Simulation summary

MACE-MPA-0 (machine-learned potential) predicts that Mg4GeSnO8 [P3m1] has a volume of the unit cell (14 atoms) of 168.1 Å³.

r2SCAN gives Sb2 Sc3 Te1 [C2/m, No. 12] a unit cell volume (12 atoms) of 305.5 Å³.

PBE predicts that VTi2NbSi8 [Amm2] has a unit cell volume of 343.2 Å³ and a number of atoms in the cell of 24.

r2SCAN predicts that NaCl-type holmium monotelluride has a unit cell volume (Z = 4) of 227.8 Å³.

r2SCAN predicts that Ge3 Mo1 Ru3 Si1 [R3, No. 146] has a unit cell volume (hexagonal axes) of 341.3 Å³ and a number of formula units Z of 3.

PBEsol gives CsGaSe3 [P21/c] a volume of the conventional unit cell (Z = 4) of 631.4 Å³ and a volume per atom of 31.57 Å³.

rSCAN gives Li2CN2 (dilithium cyanamide) [I4/mmm, No. 139] a conventional cell volume (10 atoms) of 117.3 Å³.

optB88-vdW predicts that F1 Sc1 Te3 Zn2 [P-6m2, No. 187] has a conventional cell volume (7 atoms) of 155.0 Å³.

PBEsol predicts that Ba2ThS6 [P42/nmc] has a volume of the conventional unit cell (18 atoms) of 470.0 Å³ and a volume per atom of 26.11 Å³.

PET-OMat-S (machine-learned potential) predicts that BiSe (bismuth monoselenide) [P63/mmc, No. 194] has a volume of the unit cell of 112.5 Å³ and a number of formula units Z of 2.

PBE+D3(BJ) predicts that Al1 In1 N1 Sb1 [R3m, No. 160] has a conventional cell volume (hexagonal axes, 12 atoms) of 258.3 Å³.

PBEsol gives Ba1 Pd2 Sb2 Zr1 [P-3m1, No. 164] a unit cell volume of 144.1 Å³ and a number of atoms in the cell of 6.

optB88-vdW gives cubic niobium(III) nitride a unit-cell volume (8 atoms) of 86.83 Å³.

PBEsol gives Hf1 O2 Zr3 [C2/m, No. 12] a unit-cell volume of 367.7 Å³ and a number of formula units Z of 4.

r2SCAN+D3(BJ) gives S4 Te2 Ti3 [P-3m1, No. 164] a cell volume V (Z = 1) of 194.8 Å³.

rVV10 predicts that C10H10Cl2CdN6O2 [P-1, No. 2] has a unit-cell volume (31 atoms) of 332.6 Å³.

PBEsol predicts that Pb3O4 (lead tetroxide) [Pbam, No. 55] has a unit-cell volume (Z = 2) of 232.5 Å³.

r2SCAN+U predicts that Cs2MgNiO4 [I-4] has a cell volume V (Z = 2) of 295.7 Å³.

r2SCAN gives Al3 Ga7 [C2/m, No. 12] a unit cell volume (20 atoms) of 341.0 Å³ and a volume per atom of 17.05 Å³.

revPBE+D3(BJ) predicts that Ag1 Mg1 Sn1 Zn1 [F-43m, No. 216] has a cell volume V (Z = 4) of 301.1 Å³ and a volume per atom of 18.82 Å³.

rVV10 gives 1T-Sc2CCl2 a unit cell volume of 91.43 Å³ and a number of atoms in the cell of 5.

MACE-MPA-0 (machine-learned potential) gives Ca1 Nb2 O6 Sr1 [P4/mmm, No. 123] a conventional cell volume (10 atoms) of 133.6 Å³.

PET-OMat-S+D3(BJ) (machine-learned potential) predicts that orpiment (diarsenic trisulfide) has a unit cell volume of 443.5 Å³, a number of formula units Z of 4 and a volume per atom of 22.18 Å³.

rVV10 predicts that Mo3 Sn1 Te8 [Pmm2, No. 25] has a cell volume (12 atoms) of 339.3 Å³.